DFT results

non-crystalline Sb₂₂As₁₈Se₆₀ by r2SCAN+rVV10 (remark: a learned potential made the glass) → volumetric mass density 4.89 g cm⁻³
an amorphous solid of 38.7% Si3N4, 61.3% AlN by moles by r2SCAN+rVV10 (remark: a learned potential made the glass) → volumetric mass density 3.07 g cm⁻³
non-crystalline Ge₃₈As₂₉Se₃₃ by r2SCAN+rVV10 (remark: a learned potential made the glass) → volumetric mass density 4.75 g cm⁻³
amorphous In50Zn32Sn11Ge7 oxide by r2SCAN+rVV10 (remark: a learned potential made the glass) → mass per unit volume 6.307 g cm⁻³, elastic modulus 100 GPa, average cation CN 5.09, average bond length d_avg 2.077 Å, formation energy per atom -1.72 eV atom⁻¹
AgGeSiTe₄ in C2, no. 5 by r2SCAN+rVV10 → crystal density 5.67 g cm⁻³, formation energy with respect to competing phases 44 meV per atom, E_coh 3.18 eV atom⁻¹, density of states at the Fermi level 0.19 per eV per atom
CaSb₂F₈ in C2/m, no. 12 by r2SCAN+rVV10 → crystal density 4.24 g cm⁻³, formation energy with respect to competing phases 23 meV per atom, E_coh 4.33 eV atom⁻¹
CrAlGe in P3212 by r2SCAN meta-GGA → crystal density 5.71 g cm⁻³
non-crystalline Si₁₃Ge₁₀Sb₁₀Te₃₄.₈S₃₂.₂ by a learned potential → density (d) 3.937 g cm⁻³, number density 30.448 atoms/nm³, ⟨CN⟩ 2.681
Ta5NbIr4Pt2Al4Sb2 in C222 by r2SCAN meta-GGA → crystal density 12.35 g cm⁻³, E_coh 6.57 eV atom⁻¹
Au₄AgAl in C2/m, no. 12 by r2SCAN meta-GGA → crystal density 15.01 g cm⁻³, avg. NN distance r_NN 2.805 Å, length of lattice vector a 4.841 Å, cell parameter along the b axis 9.007 Å, cell parameter along the c axis 4.809 Å, conventional-cell β 103.2 deg
CuAl₄ in I4/mmm, no. 139 by DFT (PBEsol) → crystal density 3.81 g cm⁻³, formation energy with respect to competing phases 36 meV per atom, density of states at the Fermi level 0.36 per eV per atom
La5NdAl6O18 in P321 by r2SCAN meta-GGA → crystal density 6.57 g cm⁻³, formation energy with respect to competing phases 1 meV per atom